First-principles data

1. orthorhombic vanadium monoxide (space group Pmmn, #59): HSE Young's modulus in HSE06 262 GPa, shear modulus in HSE06 104 GPa, bulk modulus 181.3 GPa